DFT results

* IrCuAl₂ in No. 67: LDA formation energy -0.7 eV/atom
* Ba₂PdAg₃Sn₄ in No. 115: r2SCAN ρλ along the worst axis 52.0 ×10⁻¹⁶ Ω m²
* In₆S₇ in No. 11, uniaxial strain ∥ [010]: -0.8%: PBEsol E_strain 0.352 meV atom⁻¹, tension-positive uniaxial stress -0.598 GPa
* PdPb₂ in No. 140: revPBE+D3 formation energy -0.2 eV/atom
* R-3m RbTbSe2(10-14) on Pnma SnSe(100): r²SCAN+rVV10 work of separation (WoS) 0.49 J/m2, minimum interfacial distance 2.97 Å, interface dipole potential step ΔV -0.56 eV
* BaMg₂Sb₂ in No. 139, (001) facet, terminated by a half layer of Ba, with Sb beneath: r²SCAN+rVV10 surface energy per unit area 0.6 J/m2
* Sr2LaWO6 in P-1: r²SCAN+U C24 0.2 GPa, C25 -7.7 GPa, C26 -2.8 GPa, C34 -3.4 GPa, C35 1.9 GPa, C36 8.3 GPa
* Ti₂RhSi₂ in No. 12: r2SCAN formation energy -0.9 eV/atom
* Na2Bi2Ti3O10 in Pc: r²SCAN+rVV10 minimum splitting between the top two valence bands near the VBM 0.00 eV, mh* along the lightest direction 3.99 m_e, magnitude of the exchange splitting of the valence band edge 0.00 eV, separation ΔE between the top valence band and the next lower band at the hole band edge 0.32 eV
* Ca₆Ag₅Sn in No. 71: r2SCAN volume per atom 26 A^3/atom
* Ag₃Sn₄ in No. 12: r2SCAN wavelength at the reflectance minimum 720 nm, reflectance at the dip minimum 78 %
* ScZr₂N₃ in No. 71: RPBE DFT (RPBE) adsorption energy for C* 3.10 eV
* Bi₂O₂Se in No. 139, ε_biax = +3% in the (100) plane: PBEsol lowest ω_opt(Γ) (< 0 if imaginary) -26.43 cm-1
* GaSeI in No. 12: rVV10 formation energy -0.7 eV/atom
* LaNi₂Ag₃ in No. 191: r2SCAN absorption cross section per unit volume of a small sphere in water from 400 to 700 nm 20 μm²/μm³, absorption cross section per unit volume of a small sphere in water from 700 to 1350 nm 4.9 μm²/μm³
* Ga2Al3AsSb4 in Cm: PET-OMat-S (machine-learned potential) Debye temperature derived from elastic moduli 277.1 K